DFT results

Crystal & Symmetry & Theory & Magnetic moment [μB per formula unit] \\
\hline
NaO7Si2Ta & Pc & r²SCAN & 0.00 \\